First-principles data

Calculations on RuNbTa2 in No. 225 with rSCAN yield a N(E) within ~0.2 eV of E_F of 0.624 states/eV per atom and an average Fermi velocity of 4.815 10⁵ m/s. Calculations on ordered In0.25Ga0.5Al0.25 in No. 47 with HSE06 (remark: doubtful: the k-mesh, or the interpolation on it, may be too coarse) yield a N(E) within ~0.2 eV of E_F of 0.340 states/eV per atom and an average Fermi velocity of 10.54 10⁵ m/s.